{"formula": "U3MnSb5", "sg": "P63/mcm", "xc": "DFT-r2SCAN", "uranium site moment [μ_B]": 2.53, "manganese site moment [μ_B]": 4.09}
{"formula": "Li2Ti2RhIrGa2", "sg": "P-4m2", "xc": "DFT-r2SCAN", "titanium site moment [μ_B]": 0.49, "gallium site moment [μ_B]": 0.04}